Simulation summary

TaB₂ on an InGaAs₂(001) substrate / r2SCAN meta-GGA / interfacial energy γ: 1.28 J m⁻²
Y₈Ge₃PSe₄ [R-3m] / r2SCAN meta-GGA / Bader partial charge averaged over Y sites: 1.78 e / Bader partial charge averaged over Ge sites: -2.10 e / Bader partial charge averaged over P sites: -1.97 e / Bader partial charge averaged over Se sites: -1.49 e
ScZrIn [P63/mmc] / r2SCAN meta-GGA / real part of the dielectric function at 633 nm: 2.5 / ε″(633 nm): 16
LiPd₂Al₄ [R3m] / r2SCAN meta-GGA / ρ: 5.03 g cm⁻³ / E_hull (compound itself excluded from the hull): 144 meV/atom / N(EF): 0.36 per eV per atom